First-principles data

When SrAuSn (No. 187) is calculated with r2SCAN+SOC, the volume of the unit cell is 81.62 Å³ and the number of atoms in the cell is 3.